First-principles data

Crystal  Symmetry  Functional  Remark  Result
Fe₂O(SO₄)₂·6H₂O  P1̄  r²SCAN+U  -  unit cell volume (31 atoms) 336.3 Å³; volume per atom 10.85 Å³
SnGeTe₃  P3̄1m  r²SCAN+rVV10  -  unit cell volume (Z = 2) 317.9 Å³; volume per atom 31.79 Å³
In2Al  I4/mcm  r²SCAN+D3(BJ)-ATM  -  unit cell volume 275.7 Å³; number of atoms in the cell 12
MgSi₂O₅  P2/c  r2SCAN  -  unit cell volume 461.8 Å³; number of formula units Z 4
YPd5Ge  P4/mmm  r²SCAN+rVV10  -  unit cell volume (7 atoms) 115.9 Å³
Cd₃ZnNb₄O₁₄  C2  PBEsol  -  unit cell volume 553.1 Å³; number of formula units Z 2
Ba₂ZnO₂I₂  C2/m  HSEsol  -  unit cell volume 375.3 Å³; number of formula units Z 2; volume per atom 26.81 Å³
Sn₂Si₃C₅  R3m  LDA  -  unit cell volume (hexagonal axes, 30 atoms) 388.4 Å³
austenite (Fe)  -  r2SCAN  not the ground state; doubtful  unit cell volume 48.48 Å³; number of atoms in the cell 4; volume per atom 12.12 Å³
LaLuAl₂O₆  I4̄2m  PBEsol  -  unit cell volume (20 atoms) 206.7 Å³
Cs₂PtCr₂S₄  Fmmm  PBE  -  unit cell volume 1011 Å³; number of formula units Z 4
Ta₂CoAl₃  R3̄m  MACE-MPA-0 (machine-learned potential)  -  unit cell volume (hexagonal axes) 266.6 Å³; number of formula units Z 3
CuCN  R3m  PET-MAD-S 1.6+D3(BJ) (machine-learned potential)  -  unit cell volume (hexagonal axes) 141.2 Å³; number of atoms in the cell 9; volume per atom 15.69 Å³
MnNi  P4/mmm  revTPSS  -  unit cell volume (2 atoms) 22.48 Å³; volume per atom 11.24 Å³
NaCl-type YTe  -  PBE  -  unit cell volume 234.7 Å³; number of atoms in the cell 8
SrP  P6̄m2  optB86b-vdW  -  unit cell volume 112.6 Å³; number of formula units Z 2; volume per atom 28.15 Å³
NaYIrO₄  P2₁/c  r2SCAN  -  unit cell volume (28 atoms) 356.2 Å³
SrPdCuGe₂  I4̄m2  PBEsol  -  unit cell volume 187.7 Å³; number of atoms in the cell 10
Rb5OBr  C2/c  r²SCAN+rVV10  -  unit cell volume (Z = 4) 1430 Å³; volume per atom 51.08 Å³
monoclinic FePO₄  -  r²SCAN+U  -  unit cell volume 332.9 Å³; number of atoms in the cell 24; volume per atom 13.87 Å³
Ga₇As₄Sb₃  R3  SevenNet-l3i5 (machine-learned potential)  -  unit cell volume (hexagonal axes) 1098 Å³; number of atoms in the cell 42
Ti₄ZnC₂S  P6̄m2  SG4  -  unit cell volume (Z = 1) 102.2 Å³
BaPtZnSn₂  P4/nmm  r2SCAN  -  unit cell volume 248.5 Å³; number of formula units Z 2
Mg2Lu2Pt3  R-3m  PET-OMat-S (machine-learned potential)  -  unit cell volume (hexagonal axes, 21 atoms) 425.4 Å³
Au₂InGaSe₂Te₂  C2  r²SCAN+rVV10  -  unit cell volume 454.8 Å³; number of atoms in the cell 16
Ga₂Al₂PBi₃  R3m  LDA  -  unit cell volume (hexagonal axes, Z = 3) 668.4 Å³
BiMnO₃  Pc  r²SCAN+U+rVV10  -  unit cell volume 124.6 Å³; number of formula units Z 2
orthorhombic Pb₂MgWO₆  -  r2SCAN  -  unit cell volume (Z = 4) 522.0 Å³
Na3(NH2)2Br  P-1  HSE06+D3  -  unit cell volume 128.7 Å³; number of atoms in the cell 10; volume per atom 12.87 Å³
GaAl₃N₄  P4̄3m  PBEsol+D3  -  unit cell volume (8 atoms) 85.13 Å³
Cs₂Zn₃N₂S  C2  r2SCAN  -  unit cell volume (Z = 2) 373.4 Å³
Ge3SiC2  Cm  r2SCAN  -  unit cell volume 177.1 Å³; number of formula units Z 2